First-principles data

Compound, Space group, System, Method, POP share of the total hole scattering rate at 300 K (pure crystal) [%], Polar optical phonon scattering rate of holes in the pure crystal at 300 K [per ps], AMSET-predicted p-type electrical conductivity at a carrier density of 10¹⁹ cm⁻³ and T = 300 K [S/cm], "S (AMSET, p = 10¹⁹ cm⁻³, T = 300 K) [μV/K]"
SnGeTe2, R3m, "temperature: 300, bands: hse06, carriers: holes, doping: 19", "AMSET without the carriers' screening of phonons (r2SCAN's bands fitted to HSE06's, with spin-orbit coupling)", 79, 16.9, 676, 161